Calculated properties

Pb3CaO2Po2 (Imma, orthorhombic) was studied in PET-MAD-S 1.6 (machine-learned potential), where its highest zone-centre vibration of the computed cell equals 418.6 cm⁻¹ and its energy of mixing from Pb2OPo and Ca2OPo in the P4/nmm structure equals 76.06 meV/atom.